DFT results

Compound & Space group & Functional & Result \\
\hline
trigonal Sb₄AsTe₇ & P-3m1, trigonal & r²SCAN+rVV10 & ⟨V_Bader⟩(Sb) 26.1 Å3; ⟨V_Bader⟩(As) 22.2 Å3; ⟨V_Bader⟩(Te) 35.8 Å3 \\
Mg4In3Sn & Pmma & r²SCAN & reflectivity (450 nm) 84 %; reflectivity (550 nm) 79 %; reflectivity (633 nm) 80 %; reflectivity (650 nm) 80 % \\
rhombohedral BaSrPdGa & R3m, rhombohedral & r²SCAN & frequency of the lowest Γ-point optical mode (negative values denote imaginary frequencies) 49.64 cm-1 \\
MgO (100)/ThOTe (001) interface & - & r²SCAN+rVV10 & interface separation energy 0.323 J/m^2; shortest interatomic distance across the interface 3.31 Å; interface dipole 0.102 eV \\